Calculated properties

Calculations on the Sc-Cu-Au compound ScCuAu [I4mm] with DFT (r2SCAN) yield a unit-cell volume (6 atoms) of 99.78 Å³.
Calculations on Zn2SiO4 [R-3] with revPBE+D3 yield a unit cell volume (hexagonal axes, 126 atoms) of 1599 Å³.
With DFT (r2SCAN), we obtain for MnSr2SbO6 [I4/m] a unit cell volume (20 atoms) of 249.0 Å³.
With rVV10, we obtain for tin platinum sulfide (SnPtS4) [P2/m] a unit cell volume (6 atoms) of 127.8 Å³.
Calculations on CdIn2S4 [I-4] with DFT (PBEsol) yield a unit cell volume (Z = 2) of 353.1 Å³.
Calculations on NiSiO3 [C2/c] with DFT (PBEsol) yield a cell volume V of 423.2 Å³ and a number of atoms in the cell of 40.
Calculations on the Mo-W-Ir-Ni compound MoW3Ir2Ni2 [Fmm2] with DFT (r2SCAN) yield a cell volume of 449.1 Å³ and a number of formula units Z of 4.
With PET-MAD-S 1.6 (machine-learned potential), we obtain for L21 InCu2Sc a unit cell volume of 256.5 Å³, a number of formula units Z of 4 and a volume per atom of 16.03 Å³.
Calculations on In17GdAs6Se36 [P1] with r²SCAN+rVV10 yield a unit cell volume of 1567 Å³ and a number of formula units Z of 1.
With r²SCAN+rVV10, we obtain for the Cd-Tl-Bi compound CdTl3Bi [I4mm] a conventional cell volume of 286.3 Å³ and a number of atoms in the cell of 10.
Calculations on calcium palladium nitride (CaPdN) [P42/mmc] with DFT (r2SCAN) yield a unit cell volume (6 atoms) of 99.78 Å³ and a volume per atom of 16.63 Å³.
Calculations on Ba5SeS3Te [Cm] with DFT (r2SCAN) yield a unit-cell volume of 720.0 Å³ and a number of formula units Z of 2.
With CHGNet 0.3.0 (machine-learned potential), we obtain for L12 ZnPt3 a volume of the conventional unit cell (4 atoms) of 60.86 Å³.
Calculations on WNb [P42/mmc] with r²SCAN+SOC yield a cell volume V (Z = 4) of 137.1 Å³.
With CHGNet 0.3.0 (machine-learned potential), we obtain for GaInPSb [Pmm2] (remark: doubtful: it relaxed to a cell whose proportions differ from the given one's by over 8%) a volume of the conventional unit cell of 218.8 Å³ and a number of atoms in the cell of 8.
Calculations on SiGeO4 [I41md] with rigid-ion Morse (force field) yield a unit-cell volume of 213.5 Å³, a number of atoms in the cell of 24 and a volume per atom of 8.894 Å³.
With r²SCAN+U, we obtain for TiRhSbO6 [P42nm] a cell volume of 197.1 Å³ and a number of atoms in the cell of 18.
With MACE-MPA-0 (machine-learned potential), we obtain for rutile NiF2 a unit cell volume of 68.01 Å³ and a number of formula units Z of 2.
Calculations on titanium oxide (TiO2) [P21/c] with DFT (r2SCAN) yield a unit cell volume (18 atoms) of 185.0 Å³.
With DFT-LDA, we obtain for CrCl2 [Cmc21] (remark: not the ground state) a cell volume of 246.3 Å³, a number of formula units Z of 4 and a volume per atom of 20.53 Å³.
With DFT (r2SCAN), we obtain for CsH2F3 [C2] a unit cell volume of 201.4 Å³ and a number of atoms in the cell of 12.
With DFT (r2SCAN), we obtain for ScAsS3Se [P1] a cell volume V (Z = 1) of 150.7 Å³.
With EAM (force field), we obtain for NiAuAl2 [R3m] (remark: doubtful: it relaxed to a cell whose proportions differ from the given one's by over 8%) a volume of the conventional unit cell (hexagonal axes, Z = 3) of 187.1 Å³.
Calculations on InAl4N2As3 [I-4m2] with PET-MAD-S 1.6 (machine-learned potential) yield a unit cell volume (20 atoms) of 355.8 Å³.